DFT results

At the HSE06 + spin-orbit coupling level, negative charge carriers (e⁻) in C₄H₁₄Li₂O₁₂P₄ [C2/c] shows a Seebeck coefficient at 900 K (doping 1e+18 per cm³) of -594 μV/K, a Seebeck coefficient at 900 K (doping 1e+19 per cm³) of -397 μV/K, a Seebeck coefficient at 900 K (doping 1e+20 per cm³) of -207 μV/K and a Seebeck coefficient at 900 K (doping 1e+21 per cm³) of -53 μV/K. According to r²SCAN + spin-orbit coupling, negative charge carriers (e⁻) in Sr₂GeS₄ [P2₁/m] has a Seebeck coefficient at 900 K (doping 1e+18 per cm³) of -694 μV/K, a Seebeck coefficient at 900 K (doping 1e+19 per cm³) of -496 μV/K, a Seebeck coefficient at 900 K (doping 1e+20 per cm³) of -301 μV/K and a Seebeck coefficient at 900 K (doping 1e+21 per cm³) of -129 μV/K. According to r²SCAN + spin-orbit coupling, holes in Pt5InAs [P4/mmm] (remark: The undoped crystal's own electrons and holes change the coefficient by 10 μV/K or more up to 10²⁰ per cm³ at 300 K, up to 10²¹ at 600 K and up to 10²¹ at 900 K, and the second set's often at heavier doping and lower temperature too. Those values, of which some even have their sign reversed, hang on the overlap, and on giving electrons and holes the same relaxation time. r2SCAN can close a real gap. HSE06 gives these bands no gap) has a Seebeck coefficient at 900 K (doping 1e+18 per cm³) of -9 μV/K, a Seebeck coefficient at 900 K (doping 1e+19 per cm³) of -9 μV/K, a Seebeck coefficient at 900 K (doping 1e+20 per cm³) of -7 μV/K and a Seebeck coefficient at 900 K (doping 1e+21 per cm³) of 5 μV/K. According to HSE06 + spin-orbit coupling, valence-band holes in Sr₂Sn [Pnma] has a Seebeck coefficient at 900 K (doping 1e+18 per cm³) of -97 μV/K, a Seebeck coefficient at 900 K (doping 1e+19 per cm³) of 325 μV/K, a Seebeck coefficient at 900 K (doping 1e+20 per cm³) of 216 μV/K and a Seebeck coefficient at 900 K (doping 1e+21 per cm³) of 77 μV/K. At the HSE06 + spin-orbit coupling level, valence-band holes in Y₂Zr₈O₁₉ [P4̄m2] (remark: The holes are so heavy that they may hop rather than move in bands, which the calculation assumes) shows a Seebeck coefficient at 900 K (doping 1e+18 per cm³) of 789 μV/K, a Seebeck coefficient at 900 K (doping 1e+19 per cm³) of 591 μV/K, a Seebeck coefficient at 900 K (doping 1e+20 per cm³) of 393 μV/K and a Seebeck coefficient at 900 K (doping 1e+21 per cm³) of 193 μV/K. At the HSE06 + spin-orbit coupling level, electrons in CsSrCl3 [P4/mbm] shows a Seebeck coefficient at 900 K (doping 1e+18 per cm³) of -524 μV/K, a Seebeck coefficient at 900 K (doping 1e+19 per cm³) of -327 μV/K and a Seebeck coefficient at 900 K (doping 1e+20 per cm³) of -149 μV/K. At the r²SCAN + spin-orbit coupling level, valence-band holes in Zr₃O₃N₂ [Cmcm] shows a Seebeck coefficient at 900 K (doping 1e+18 per cm³) of 822 μV/K, a Seebeck coefficient at 900 K (doping 1e+19 per cm³) of 624 μV/K, a Seebeck coefficient at 900 K (doping 1e+20 per cm³) of 426 μV/K and a Seebeck coefficient at 900 K (doping 1e+21 per cm³) of 232 μV/K. According to HSE06 + spin-orbit coupling, valence-band holes in InGa₂Sb₃ [Cc] has a Seebeck coefficient at 900 K (doping 1e+18 per cm³) of 34 μV/K, a Seebeck coefficient at 900 K (doping 1e+19 per cm³) of 332 μV/K and a Seebeck coefficient at 900 K (doping 1e+20 per cm³) of 170 μV/K. At the r²SCAN + spin-orbit coupling level, valence-band holes in Al₂WO₆ [P4₂/mnm] shows a Seebeck coefficient at 900 K (doping 1e+18 per cm³) of 702 μV/K, a Seebeck coefficient at 900 K (doping 1e+19 per cm³) of 504 μV/K, a Seebeck coefficient at 900 K (doping 1e+20 per cm³) of 308 μV/K and a Seebeck coefficient at 900 K (doping 1e+21 per cm³) of 131 μV/K. At the HSE06 + spin-orbit coupling level, electrons in Y3ONS2 [C2/m] shows a Seebeck coefficient at 900 K (doping 1e+18 per cm³) of -686 μV/K, a Seebeck coefficient at 900 K (doping 1e+19 per cm³) of -488 μV/K, a Seebeck coefficient at 900 K (doping 1e+20 per cm³) of -291 μV/K and a Seebeck coefficient at 900 K (doping 1e+21 per cm³) of -117 μV/K. At the HSE06 + spin-orbit coupling level, valence-band holes in SrPtGe₃ [I4mm] shows a Seebeck coefficient at 900 K (doping 1e+18 per cm³) of -9 μV/K, a Seebeck coefficient at 900 K (doping 1e+19 per cm³) of -9 μV/K, a Seebeck coefficient at 900 K (doping 1e+20 per cm³) of -9 μV/K and a Seebeck coefficient at 900 K (doping 1e+21 per cm³) of -9 μV/K. According to r²SCAN + spin-orbit coupling, valence-band holes in AlVO₄ (aluminum vanadate) [C222₁] has a Seebeck coefficient at 900 K (doping 1e+18 per cm³) of 847 μV/K, a Seebeck coefficient at 900 K (doping 1e+19 per cm³) of 649 μV/K, a Seebeck coefficient at 900 K (doping 1e+20 per cm³) of 450 μV/K and a Seebeck coefficient at 900 K (doping 1e+21 per cm³) of 250 μV/K.